Computed values

We ran r2SCAN meta-GGA on CdGa₄P₄S (space group R3m, No. 160) and found that its highest longitudinal piezoelectric constant e is 0.04 C m⁻², its maximum longitudinal piezoelectric strain coefficient is 0.6 pC/N, its largest shear piezoelectric strain coefficient is 1.2 pC/N, its absolute value of the hydrostatic piezoelectric charge coefficient is 0.0 pC/N, its maximum longitudinal g coefficient is 6.0 mV m/N and its (k_t²)_max is 0.0 %.
When Zn₃BeS₄ (space group P-43m, No. 215) is calculated with r2SCAN meta-GGA, the highest longitudinal piezoelectric constant e is 0.07 C m⁻², the maximum longitudinal piezoelectric strain coefficient is 0.6 pC/N, the largest shear piezoelectric strain coefficient is 1.0 pC/N, the absolute value of the hydrostatic piezoelectric charge coefficient is 0.0 pC/N, the maximum longitudinal g coefficient is 8.0 mV m/N and the (k_t²)_max is 0.0 %.
We ran r2SCAN meta-GGA on CsNa₃P₄O₁₂·4H₂O (space group Imm2, No. 44) and found that its highest longitudinal piezoelectric constant e is 0.27 C m⁻², its maximum longitudinal piezoelectric strain coefficient is 5.9 pC/N, its largest shear piezoelectric strain coefficient is 9.4 pC/N, its absolute value of the hydrostatic piezoelectric charge coefficient is 5.7 pC/N, its maximum longitudinal g coefficient is 136 mV m/N and its (k_t²)_max is 3.5 %.